Computed values

- V₂O₅ (vanadia) (Pnma), S dopant on a vanadium site: the study of a defect in HSE06 (in r2SCAN+rVV10's lattice) defect's donor level by HSE06, below the conduction-band bottom 1.21 eV, defect's deepest level by HSE06, from the nearer band edge 1.21 eV